{"formula": "tetragonal Ba2Ag2SeTeBr2", "sg": "P4mm", "xc": "DFT (PBEsol)", "conventional cell volume [Å³]": 224.5, "number of atoms in the cell": 8, "volume per atom [Å³]": 28.07}
{"formula": "orthorhombic ScNi2Pt2Au", "sg": "Imm2", "xc": "DFT (r2SCAN)", "unit cell volume [Å³]": 179.3, "number of atoms in the cell": 12}
{"formula": "tetragonal LiVF4", "sg": "I41md", "xc": "SevenNet-l3i5 (machine-learned potential)", "unit cell volume (Z = 4) [Å³]": 276.4}
{"formula": "tetragonal Ta4NiAl", "sg": "I422", "xc": "MACE-MPA-0 (machine-learned potential)", "unit cell volume [Å³]": 198.4, "number of atoms in the cell": 12}
{"formula": "tetragonal HfO2", "xc": "SevenNet-0 (machine-learned potential)", "unit cell volume (Z = 2) [Å³]": 67.68}
{"formula": "monoclinic MgSi", "sg": "P21/m", "xc": "DFT (LDA)", "cell volume V (12 atoms) [Å³]": 218.8, "volume per atom [Å³]": 18.23}
{"formula": "tetragonal Ni4Si", "sg": "I4/m", "xc": "DFT (r2SCAN)", "cell volume [Å³]": 104.1, "number of atoms in the cell": 10}
{"formula": "tetragonal Rb4RhO4", "sg": "I4/m", "xc": "DFT (r2SCAN)", "volume of the conventional unit cell [Å³]": 376.0, "number of formula units Z": 2}
{"formula": "CsYMgCl6", "sg": "P312", "xc": "r2SCAN+rVV10", "volume of the conventional unit cell [Å³]": 296.8, "number of formula units Z": 1}
{"formula": "monoclinic NbReO6", "sg": "C2/m", "xc": "DFT (r2SCAN)", "unit cell volume [Å³]": 520.6, "number of atoms in the cell": 32}
{"formula": "tetragonal GdLa3O", "sg": "P4/mmm", "xc": "hybrid DFT (HSE06)", "unit cell volume (Z = 1) [Å³]": 141.9}
{"formula": "orthorhombic ordered Sn0.5Ge0.5O2", "sg": "Pmn21", "xc": "DFT (PBE)", "conventional cell volume [Å³]": 133.9, "number of atoms in the cell": 12, "volume per atom [Å³]": 11.15}
{"formula": "orthorhombic AgHS", "sg": "Aem2", "xc": "rVV10", "conventional cell volume [Å³]": 226.0, "number of formula units Z": 4}
{"formula": "Pt2Pd3Si4", "sg": "P3m1", "xc": "hybrid DFT (HSE06)", "cell volume [Å³]": 143.0, "number of atoms in the cell": 9}
{"formula": "tetragonal Sr3Cr2O7", "sg": "I4/mmm", "xc": "r2SCAN+U", "unit-cell volume [Å³]": 588.5, "number of atoms in the cell": 48}
{"formula": "monoclinic Sc2TiO5", "sg": "Cc", "xc": "r2SCAN+rVV10", "cell volume [Å³]": 366.7, "number of formula units Z": 4}
{"formula": "cubic Fe3Si", "sg": "Pm-3m", "xc": "DFT (r2SCAN)", "cell volume (4 atoms) [Å³]": 46.52}
{"formula": "Cs2S", "sg": "P63/mmc", "xc": "r2SCAN+rVV10", "conventional cell volume [Å³]": 221.1, "number of formula units Z": 2}
{"formula": "orthorhombic Mn3Ni2RhP3", "sg": "Amm2", "xc": "DFT (r2SCAN)", "cell volume V [Å³]": 223.9, "number of formula units Z": 2}
{"formula": "orthorhombic Ca2RuRhN2", "sg": "Pmmm", "xc": "DFT (PBEsol)", "conventional cell volume [Å³]": 92.35, "number of atoms in the cell": 6}
{"formula": "Th2PON", "sg": "Amm2", "xc": "DFT (r2SCAN)", "unit cell volume [Å³]": 203.2, "number of atoms in the cell": 10}
{"formula": "cubic MgW5Se8", "sg": "F-43m", "xc": "PET-OMat-S (machine-learned potential)", "unit cell volume [Å³]": 1221, "number of atoms in the cell": 56, "volume per atom [Å³]": 21.81}
{"formula": "tetragonal TaRuN", "sg": "P4/nmm", "xc": "PET-OMat-S (machine-learned potential)", "unit cell volume (Z = 2) [Å³]": 73.08, "volume per atom [Å³]": 12.18}
{"formula": "orthorhombic NaFe4O2N3", "sg": "Cmc21", "xc": "DFT (r2SCAN)", "unit cell volume [Å³]": 478.8, "number of atoms in the cell": 40, "volume per atom [Å³]": 11.97}
{"formula": "rhombohedral Pt3O8", "sg": "R-3", "xc": "DFT (r2SCAN)", "cell volume V (hexagonal axes, 33 atoms) [Å³]": 352.1}
{"formula": "orthorhombic Zr5O3", "sg": "Cmc21", "xc": "DFT (r2SCAN)", "unit-cell volume (64 atoms) [Å³]": 970.9}
{"formula": "tetragonal K5AuO2S", "sg": "P4/mmm", "xc": "hybrid DFT (HSE06)", "unit cell volume (Z = 1) [Å³]": 250.1}
{"formula": "stannite Ag2CdSnSe4", "xc": "DFT (r2SCAN)", "cell volume V [Å³]": 448.5, "number of atoms in the cell": 16}
{"formula": "monoclinic SnPtS2Se2", "sg": "C2/m", "xc": "PBE+D3(BJ)", "unit cell volume (Z = 2) [Å³]": 268.9}
{"formula": "cubic YLaAgCu", "sg": "F-43m", "xc": "r2SCAN+SOC", "unit cell volume (Z = 4) [Å³]": 390.0}
{"formula": "cubic Cr6AlGe", "sg": "Pm-3", "xc": "SevenNet-0 (machine-learned potential)", "unit-cell volume (8 atoms) [Å³]": 97.20}
{"formula": "Sr15CaGe16O48", "sg": "Fm-3m", "xc": "r2SCANh", "cell volume [Å³]": 3472, "number of atoms in the cell": 320, "volume per atom [Å³]": 10.85}